Simulation summary

With r²SCAN+rVV10, we obtain for orthorhombic tellurium hexafluoride an atomic volume of 14 Å³/atom. With r2SCAN meta-GGA, we obtain for Hf$_{2}$Ni$_{3}$As$_{3}$ [Pnma] an atomic volume of 15 Å³/atom. With DFT (PBEsol), we obtain for KCsMg$_{2}$As$_{2}$ [P4mm] an atomic volume of 29 Å³/atom. Calculations on Cr$_{6}$RuIr$_{5}$ [Immm] with r2SCAN meta-GGA yield an atomic volume of 14 Å³/atom.